DFT results

Formula	Symmetry	Functional	Unit cell volume (hexagonal axes) [Å³]	Number of atoms in the cell
rhombohedral S$_{2}$Zr	R$\bar{3}$m	rev-vdW-DF2	408.6	18